Calculated properties

Crystal & Space group & System & Theory & Remark & Result \\
\hline
Zn$_{2}$Ge$_{3}$O$_{8}$ & - & (100) slab, ca. 10 Å thick, in the ordered crystal's own setting & PBEsol & - & EA 4.00 eV \\
Co$_{2}$K$_{3}$F$_{7}$(1 0 0) surface & C2, no. 5 & F termination above K, from the bulk band edges & HSE06 & - & surface EA 0.14 eV \\
anti-K2NiF4-type K$_{4}$OBr$_{2}$(1 0 0) surface & - & t$_{film}$ = 12.8 Å & HSEsol+SOC & - & surface EA 1.36 eV \\
ZnCdSeS(10$\bar{1}$2) surface & P3m1, no. 156 & a half layer of S termination above Cd, from the bulk band edges & HSE06 & - & surface EA 4.92 eV \\
LaScTeO6 & P-31c & (10-10) surface, ending in Sc (out of ScTe) over 2 O, 2 O, Te (out of ScTe) and 2 O, from the bulk band edges & HSE06 & - & surface EA 1.58 eV \\
AlInSe$_{2}$(0 1 0) surface & Cc, no. 9 & t$_{film}$ = 13.0 Å & LDA & - & surface EA 3.88 eV \\
BeNaP(11$\bar{2}$0) surface & P6$_{3}$/mmc, no. 194 & t$_{film}$ = 9.2 Å & SOGGA & - & surface EA 3.04 eV \\
C$_{10}$H$_{8}$CoN$_{6}$O$_{4}$S$_{2}$(0 1 1) surface & P$\bar{1}$, no. 2 & a half layer of S termination above a half layer of CN, a half layer of Co, a half layer of CN, a half layer of S and HO, from the bulk band edges & HSE06 & - & surface EA 4.24 eV \\
ZnHg$_{2}$Te$_{3}$(1 0 1) surface & Cc, no. 9 & Te termination above Hg$_{2}$ZnTe, from the bulk band edges & HSE06 & - & surface EA 4.68 eV \\
MoCa$_{3}$O$_{6}$(11$\bar{2}$0) surface & R$\bar{3}$, no. 148 & O (out of CaO$_{2}$) termination above 2 Ca, from the bulk band edges & r2SCAN & - & surface EA 2.11 eV \\
dicobalt chloride trihydroxide (Co$_{2}$(OH)$_{3}$Cl) & C2/m, no. 12 & (1 0 0) slab, O$_{2}$H$_{2}$ termination above 2 Co, from the bulk band edges & HSE06 & - & surface EA 1.95 eV \\
Hg$_{3}$CdTe$_{4}$(11$\bar{2}$0) surface & R3m, no. 160 & t$_{film}$ = 9.2 Å & HISS & doubtful: the cells may differ in a second way, such as a distortion that only some of them made, so their differences needn't come from the stated change & surface EA 3.95 eV \\
KLiO & Cmce & (001) surface, 12.8 Å film & HSE06 & - & surface EA 1.70 eV \\
CdSr$_{2}$As$_{2}$(1 0 0) surface & Cmc2$_{1}$, no. 36 & CdSr2As2 termination above CdSr2As2, from the bulk band edges & HSE06 & - & surface EA 2.85 eV \\
Ru$_{3}$Ti$_{2}$As$_{2}$(01$\bar{1}$2) surface & R3m, no. 160 & As termination above As and 2 Ru, from the bulk band edges & r2SCAN & - & surface EA 4.38 eV \\
HgAg$_{2}$SiS$_{4}$(1 1 0) surface & Pmn2$_{1}$, no. 31 & Hg termination above S, from the bulk band edges & HSE06 & - & surface EA 4.33 eV \\